Calculated properties

According to PET-MAD-S 1.6 (machine-learned potential), La2PdCuZn4 [Amm2] has a lowest optical phonon at the zone centre (negative if imaginary) of 59.05 cm⁻¹.
At the r²SCAN level, Zr6Al2P [P-62m] shows a resistivity times mean free path along worst axis of 32.0 ×10⁻¹⁶ Ω m².